First-principles data

| Formula | Symmetry | Theory | Longitudinal speed of sound [km/s] | Transverse speed of sound [km/s] | Debye temperature [K] | lab value |
|---|---|---|---|---|---|---|
| alpha-Zn3P2 | P42/nmc | r2SCAN+rVV10 | 5.22 | 2.88 | 363 | longitudinal speed of sound = 5290 m/s (polycrystal, ultrasonic), transverse speed of sound = 2501 m/s (polycrystal, ultrasonic), Debye temperature = 369 K (tetragonal, 160 K) |